First-principles data

At the r²SCAN level, CaPtTeO6 [P312] shows an electron Fröhlich parameter α_e of 3.32, a conduction-band polaron binding energy of 200 meV, a polaron effective mass m*_p (electron) of 5.4 m_0, a hole Fröhlich parameter α_h of 3.26, a binding energy E_pol of a hole polaron of 198 meV and a m* (hole polaron) of 5.5 m_0.
According to r2SCAN+rVV10 and r2SCAN, CuGaGeTe4 [I-4] has an electron Fröhlich parameter α_e of 0.176, a conduction-band polaron binding energy of 3.6 meV, a polaron effective mass m*_p (electron) of 0.42 m_0, a hole Fröhlich parameter α_h of 0.162, a binding energy E_pol of a hole polaron of 3.3 meV and a m* (hole polaron) of 0.32 m_0.
According to r²SCAN, Sr3Ta2O8 [C2/c] has an electron Fröhlich parameter α_e of 4.42, a conduction-band polaron binding energy of 301 meV, a polaron effective mass m*_p (electron) of 7.5 m_0, a hole Fröhlich parameter α_h of 8.19 and a ⟨ħω_LO⟩ of 64 meV.
At the r2SCAN+rVV10 and r2SCAN level, Cs3Er2Br9 [R-3c] shows an electron Fröhlich parameter α_e of 8.48, a hole Fröhlich parameter α_h of 6.47 and a ⟨ħω_LO⟩ of 14 meV.
At the r²SCAN level, CaSeO4 [I41/a] shows an electron Fröhlich parameter α_e of 2.65, a conduction-band polaron binding energy of 151 meV, a polaron effective mass m*_p (electron) of 0.95 m_0, a hole Fröhlich parameter α_h of 10.9 and a ⟨ħω_LO⟩ of 55 meV.
At the r2SCAN+rVV10 and r2SCAN level, La3AlS6 [Cmc2_1] shows an electron Fröhlich parameter α_e of 2.39, a conduction-band polaron binding energy of 91 meV, a hole Fröhlich parameter α_h of 2.49, a binding energy E_pol of a hole polaron of 94 meV, a m* (hole polaron) of 2.4 m_0 and a ⟨ħω_LO⟩ of 37 meV.
At the r²SCAN level, GaSiO3 [P-31m] shows an electron Fröhlich parameter α_e of 1.44, a conduction-band polaron binding energy of 130 meV, a polaron effective mass m*_p (electron) of 0.55 m_0, a hole Fröhlich parameter α_h of 1.96, a binding energy E_pol of a hole polaron of 182 meV and a m* (hole polaron) of 1.1 m_0.
According to r²SCAN, Ba2BiScO6 [Fm-3m] has an electron Fröhlich parameter α_e of 2.05, a conduction-band polaron binding energy of 125 meV, a polaron effective mass m*_p (electron) of 0.81 m_0, a hole Fröhlich parameter α_h of 3.75, a binding energy E_pol of a hole polaron of 234 meV and a m* (hole polaron) of 4.8 m_0.
According to r²SCAN, SrZnPF [P4/nmm] has an electron Fröhlich parameter α_e of 1.09, a conduction-band polaron binding energy of 43 meV, a polaron effective mass m*_p (electron) of 0.33 m_0 and a ⟨ħω_LO⟩ of 39 meV.
At the r2SCAN+rVV10 and r2SCAN level, GeSe2 [Fdd2] shows an electron Fröhlich parameter α_e of 1.33, a conduction-band polaron binding energy of 31 meV, a polaron effective mass m*_p (electron) of 1.9 m_0, a hole Fröhlich parameter α_h of 1.89, a binding energy E_pol of a hole polaron of 44 meV and a m* (hole polaron) of 4.3 m_0.
According to r²SCAN, CuInAl4S8 [R3m] has an electron Fröhlich parameter α_e of 0.807, a conduction-band polaron binding energy of 41 meV, a polaron effective mass m*_p (electron) of 0.55 m_0 and a ⟨ħω_LO⟩ of 50 meV.
According to r²SCAN, BaSr4Au2O8 [I4/mmm] has an electron Fröhlich parameter α_e of 2.15, a conduction-band polaron binding energy of 96 meV, a polaron effective mass m*_p (electron) of 0.83 m_0, a hole Fröhlich parameter α_h of 3.66, a binding energy E_pol of a hole polaron of 167 meV and a m* (hole polaron) of 3.8 m_0.
According to r²SCAN, Cs2NaVO4 [P2_1/m] has an electron Fröhlich parameter α_e of 8.36, a hole Fröhlich parameter α_h of 12.8 and a ⟨ħω_LO⟩ of 32 meV.
According to r²SCAN, Zn3Ta2O8 [C2/c] has an electron Fröhlich parameter α_e of 2.16, a conduction-band polaron binding energy of 160 meV, a polaron effective mass m*_p (electron) of 1.2 m_0 and a ⟨ħω_LO⟩ of 72 meV.
At the r2SCAN+rVV10 and r2SCAN level, LaTeCl [P4/nmm] shows an electron Fröhlich parameter α_e of 1.18, a conduction-band polaron binding energy of 28 meV, a polaron effective mass m*_p (electron) of 0.53 m_0, a hole Fröhlich parameter α_h of 1.70, a binding energy E_pol of a hole polaron of 40 meV and a m* (hole polaron) of 1.2 m_0.
At the r²SCAN level, Zn3GaAlSe6 [R3] shows an electron Fröhlich parameter α_e of 0.517, a conduction-band polaron binding energy of 15 meV, a polaron effective mass m*_p (electron) of 0.20 m_0, a hole Fröhlich parameter α_h of 1.46, a binding energy E_pol of a hole polaron of 44 meV and a m* (hole polaron) of 1.5 m_0.
According to r2SCAN+rVV10 and r2SCAN, NbOBr3 [P-42_1m] has an electron Fröhlich parameter α_e of 3.53, a conduction-band polaron binding energy of 192 meV, a hole Fröhlich parameter α_h of 2.71, a binding energy E_pol of a hole polaron of 127 meV and a ⟨ħω_LO⟩ of 50 meV.
According to r²SCAN, HfZrO4 [I4_1md] has an electron Fröhlich parameter α_e of 2.89, a conduction-band polaron binding energy of 189 meV, a polaron effective mass m*_p (electron) of 1.8 m_0 and a ⟨ħω_LO⟩ of 63 meV.
According to r2SCAN+rVV10 and r2SCAN, La4SeS5 [Immm] has an electron Fröhlich parameter α_e of 2.02, a conduction-band polaron binding energy of 64 meV, a polaron effective mass m*_p (electron) of 0.87 m_0 and a ⟨ħω_LO⟩ of 31 meV.
At the r2SCAN+rVV10 and r2SCAN level, Bi2SnTe4 [R-3m] shows an electron Fröhlich parameter α_e of 0.307, a conduction-band polaron binding energy of 4.5 meV, a polaron effective mass m*_p (electron) of 0.16 m_0 and a ⟨ħω_LO⟩ of 15 meV.
According to r2SCAN+rVV10 and r2SCAN, In2Se2S [I4_1md] has an electron Fröhlich parameter α_e of 0.960, a conduction-band polaron binding energy of 22 meV, a polaron effective mass m*_p (electron) of 0.28 m_0, a hole Fröhlich parameter α_h of 1.79, a binding energy E_pol of a hole polaron of 41 meV and a m* (hole polaron) of 1.2 m_0.
At the r2SCAN+rVV10 and r2SCAN level, Ba2Mg2Sb3 [C2/m] shows an electron Fröhlich parameter α_e of 0.838, a conduction-band polaron binding energy of 16 meV, a polaron effective mass m*_p (electron) of 0.58 m_0, a hole Fröhlich parameter α_h of 0.905, a binding energy E_pol of a hole polaron of 17 meV and a m* (hole polaron) of 0.63 m_0.
At the r²SCAN level, Ag3BO3 [R-3c] shows an electron Fröhlich parameter α_e of 1.96, a conduction-band polaron binding energy of 56 meV, a polaron effective mass m*_p (electron) of 0.84 m_0 and a ⟨ħω_LO⟩ of 28 meV.
According to r²SCAN, BaLa2In2O7 [P42/mnm] has an electron Fröhlich parameter α_e of 1.92, a conduction-band polaron binding energy of 112 meV, a polaron effective mass m*_p (electron) of 0.61 m_0 and a ⟨ħω_LO⟩ of 57 meV.
At the r²SCAN level, YCuS2 [P2/m] shows an electron Fröhlich parameter α_e of 0.834, a conduction-band polaron binding energy of 30 meV, a polaron effective mass m*_p (electron) of 0.54 m_0, a hole Fröhlich parameter α_h of 1.00, a binding energy E_pol of a hole polaron of 36 meV and a m* (hole polaron) of 0.78 m_0.
At the r2SCAN+rVV10 and r2SCAN level, SrCa2As2 [P-3m1] shows an electron Fröhlich parameter α_e of 1.57, a conduction-band polaron binding energy of 40 meV, a polaron effective mass m*_p (electron) of 0.97 m_0, a hole Fröhlich parameter α_h of 1.85, a binding energy E_pol of a hole polaron of 47 meV and a m* (hole polaron) of 1.3 m_0.
At the r²SCAN level, huanzalaite (MgWO4) shows an electron Fröhlich parameter α_e of 3.70, a conduction-band polaron binding energy of 308 meV, a polaron effective mass m*_p (electron) of 6.3 m_0 and a ⟨ħω_LO⟩ of 79 meV.
At the r²SCAN level, TiMnRhSi [F-43m] shows an electron Fröhlich parameter α_e of 0.255, a conduction-band polaron binding energy of 13 meV, a polaron effective mass m*_p (electron) of 0.66 m_0, a hole Fröhlich parameter α_h of 0.207, a binding energy E_pol of a hole polaron of 10 meV and a m* (hole polaron) of 0.50 m_0.
According to r²SCAN, CaMg14ZnO16 [P4/mmm] has an electron Fröhlich parameter α_e of 1.83, a conduction-band polaron binding energy of 155 meV, a polaron effective mass m*_p (electron) of 0.53 m_0, a hole Fröhlich parameter α_h of 5.37 and a ⟨ħω_LO⟩ of 83 meV.
At the r²SCAN level, Ca4Al6O12Te [I-43m] shows an electron Fröhlich parameter α_e of 2.88, a conduction-band polaron binding energy of 123 meV, a polaron effective mass m*_p (electron) of 0.72 m_0, a hole Fröhlich parameter α_h of 18.7 and a ⟨ħω_LO⟩ of 41 meV.
According to r²SCAN, YAg2BiS4 [P2/m] has an electron Fröhlich parameter α_e of 0.911, a conduction-band polaron binding energy of 23 meV, a polaron effective mass m*_p (electron) of 0.29 m_0, a hole Fröhlich parameter α_h of 1.04, a binding energy E_pol of a hole polaron of 27 meV and a m* (hole polaron) of 0.34 m_0.
According to r2SCAN+rVV10 and r2SCAN, MoSeS [P-3m1] has an electron Fröhlich parameter α_e of 0.022, a conduction-band polaron binding energy of 0.75 meV, a polaron effective mass m*_p (electron) of 0.69 m_0, a hole Fröhlich parameter α_h of 0.026, a binding energy E_pol of a hole polaron of 0.90 meV and a m* (hole polaron) of 0.96 m_0.